When trigonal tribarium dinitride (P-3m1) is calculated with r²SCAN+rVV10, the magnetic moment is 0.02 μ_B/atom.
When tetragonal La₂CuIn₈ (P4/mmm) is calculated with r²SCAN, the 400–700 nm absorption cross section per volume of a sphere in water in the small-particle limit is 15 μm²/μm³ and the 700–1350 nm absorption cross section per volume of a sphere in water in the small-particle limit is 3.4 μm²/μm³.
When monoclinic CsLiSO₃·2H₂O (Cm) is calculated with r²SCAN, the index of refraction (polarization at polar angle 27° from z, azimuth 0° from x) is 1.534, the index of refraction (polarization at polar angle 63° from z, azimuth 180° from x) is 1.548 and the index of refraction for b-polarized light is 1.554.
We ran r²SCAN on monoclinic Ba₂Zr₃O₈ (C2/m) and found that its phonon cut-off frequency ν_max is 662 1/cm, its first moment of the normalized phonon density of states is 314 1/cm, its TD derived from the average phonon frequency is 603 K, its largest phonon band gap is 0 1/cm, its vibrational zero-point energy is 58.5 meV/atom and its isochoric specific heat capacity (298 K) is 0.385 J g⁻¹ K⁻¹.
We ran PBEsol on orthorhombic La₂Au₄Zn₂AlGa (C222) (remark: doubtful: the k-mesh, or the interpolation on it, may be too coarse) and found that its electronic density of states near the Fermi level (within about 0.2 eV) is 0.631 states/eV per atom.
When rhombohedral Ba₂PtSe (R-3m) (at 600 K) is calculated with r²SCAN+rVV10, the κ_lat is 1.4 W m⁻¹ K⁻¹, the isotope-pure lattice thermal conductivity (LTC) is 1.4 W m⁻¹ K⁻¹, the phonon thermal conductivity κph in grains of size 100 nm is 1.2 W m⁻¹ K⁻¹, the lattice component of thermal diffusivity is 1.1 mm²/s, the CV is 1.21 MJ/(m³ K) and the heat-capacity-weighted relative anharmonic linewidth (% of phonon frequency) is 3.2.
When LaRuGa (P4/nmm) is calculated with r²SCAN, the unscreened Drude plasma frequency ħω_p is 2.15 eV, the smallest principal Drude plasma energy ħω_p is 2.02 eV, the first (lowest) plasmon energy is 12.64 eV, the solar absorptance αs (opaque) is 48 %, the daylight transmittance of a 10 nm film is 22 % and the width of the hyperbolic region is 0.00 eV.
When tetragonal Ti₃Si₂ (P4/mbm) is calculated with r²SCAN, the superconducting critical temperature Tc at μ* = 0.10 is 0.26 K and the superconducting critical temperature Tc at μ* = 0.16 is 0.00 K.
When triclinic Cu₂ZnSnTe₃Se (P1) is calculated with HSE06, the calculated smallest direct gap is 0.70 eV.
When orthorhombic Hf₂GaGe (Pmma) is calculated with r²SCAN, the shear modulus μ is 71 GPa and the Young's modulus is 181 GPa.
We ran MACE-MPA-0 (machine-learned potential) on cubic MnCu₂Ga (Fm-3m) (started as I4/mmm) and found that its V/N is 13.4 Å3/atom.
We ran r²SCAN+U on triclinic LaCuFeO₄(O₂) (P1) (remark: without LO-TO splitting) and found that its maximum zone-center phonon frequency (no LO-TO splitting) is 1180 1/cm.
When hexagonal YMnBi₂ (P6₃/mmc) is calculated with r²SCAN, the maximum local moment m_max is 4.17 μB, the saturation magnetization is 0.41 T, the magnitude of the spin polarization at the Fermi level is 42 % and the lowest energy among non-FM spin configurations, referenced to FM is 5 meV per magnetic atom.
We ran PBEsol on a neutral rhodium vacancy (site 2 of 3) in tetragonal MnRh₅ (P4/mmm) (48-atom cell) and found that its electronic density of states near the Fermi level (within about 0.4 eV) is 1.167 states/eV per atom, its total magnetic moment per cell is 0.026 μB and its highest spin magnetic moment among all atomic sites is 2.664 μB.
We ran HSE06 on rhombohedral dicobalt trioxide (R-3) and found that its calculated Eg is 3.08 eV. Experimentally, Co2O3 (phase not stated) has a band gap of 1.8 eV (approximate value).
We ran r²SCAN on RbZn2F6 (P-31m) and found that its saturation magnetization is 0.079 T and its Fermi-level spin polarization is -100 %.